Computed values

## Gd2Ge2O7 (P41212)
r2SCAN results
average Bader volume of Gd: 14.4 Å^3
average Bader volume of Ge: 8.0 Å^3
average Bader volume of O: 14.9 Å^3

## LaYCu (I4mm)
r2SCAN results
average Bader volume of La: 30.7 Å^3
average Bader volume of Y: 23.6 Å^3
average Bader volume of Cu: 27.7 Å^3

## Mn2FeGa (Fm-3m)
r2SCAN results
average Bader volume of Mn: 12.2 Å^3
average Bader volume of Fe: 13.5 Å^3
average Bader volume of Ga: 15.0 Å^3

## Tl3Pu2HfS6 (C2/m)
r²SCAN+rVV10 results
average Bader volume of Tl: 29.3 Å^3
average Bader volume of Pu: 20.9 Å^3
average Bader volume of Hf: 12.8 Å^3
average Bader volume of S: 27.1 Å^3

## Sc6Ir7Ga16 (Fm-3m)
r2SCAN results
average Bader volume of Sc: 11.8 Å^3
average Bader volume of Ir: 22.7 Å^3
average Bader volume of Ga: 15.1 Å^3

## Tl2SrSe2 (R-3m)
r²SCAN+rVV10 results
average Bader volume of Tl: 31.8 Å^3
average Bader volume of Sr: 19.5 Å^3
average Bader volume of Se: 36.9 Å^3

## Cd2OBrF (C2/m)
r2SCAN results
average Bader volume of Cd: 16.4 Å^3
average Bader volume of O: 15.1 Å^3
average Bader volume of Br: 31.2 Å^3
average Bader volume of F: 12.9 Å^3

## Zr5Ga (P4/mmm)
r2SCAN results
average Bader volume of Zr: 21.7 Å^3
average Bader volume of Ga: 22.5 Å^3

## Ba6Au3Sn (P21/m)
r2SCAN results
average Bader volume of Ba: 36.0 Å^3
average Bader volume of Au: 50.7 Å^3
average Bader volume of Sn: 60.4 Å^3

## Sc4MgPd2Zn (R-3m)
r2SCAN results
average Bader volume of Sc: 12.3 Å^3
average Bader volume of Mg: 8.9 Å^3
average Bader volume of Pd: 35.2 Å^3
average Bader volume of Zn: 23.6 Å^3

## ordered Pd3Sn0.75Si0.25 (P4/mmm)
r2SCAN results
average Bader volume of Pd: 15.8 Å^3
average Bader volume of Sn: 15.5 Å^3
average Bader volume of Si: 12.5 Å^3

## Ba3Pt4Zn7 (C2/m)
r2SCAN results
average Bader volume of Ba: 27.2 Å^3
average Bader volume of Pt: 27.3 Å^3
average Bader volume of Zn: 16.9 Å^3